Computed values

Calculations on Ti2AlN(0001) (P63/mmc)/Sb2AsS2(20-1) (C2/m) with r2SCAN+rVV10 yield a shortest nearest-neighbor distance across the interface of 2.33 Å and a potential step due to the interface dipole of 0.768 eV. With r2SCAN+rVV10, we obtain for PtCoO2(0001) (R-3m)/InGaN2(010) (Pmc21) [wurtzite (10-10)] a shortest nearest-neighbor distance across the interface of 2.05 Å and a potential step due to the interface dipole of 0.41 eV. Calculations on Fm-3m PtSn2(111) on P21/c Co2Al9(101) with r2SCAN+rVV10 yield a shortest nearest-neighbor distance across the interface of 2.45 Å and a ΔΦ (PtSn2 relative to Co2Al9) of 0.107 eV. With r2SCAN+rVV10, we obtain for P3121 GeO2(10-10) on R3m ZrCl2(0001) a shortest nearest-neighbor distance across the interface of 2.81 Å. Calculations on NbAs(001) (I41md)/BaSe3(001) (P-421m) with r2SCAN+rVV10 yield a shortest nearest-neighbor distance across the interface of 2.57 Å. Calculations on Ta4AlC3(0001) (P63/mmc)/HfO2(111) (Fm-3m) with r2SCAN+rVV10 yield a shortest nearest-neighbor distance across the interface of 2.16 Å and a potential step due to the interface dipole of 1.48 eV. With r2SCAN+rVV10, we obtain for Pnma BaH2(100) on Fd-3m C(100) a shortest nearest-neighbor distance across the interface of 1.10 Å. With r2SCAN+rVV10, we obtain for ScPt3(111) (Pm-3m)/Xe(111) (Fm-3m) a shortest nearest-neighbor distance across the interface of 3.33 Å and a potential step due to the interface dipole of 0.912 eV.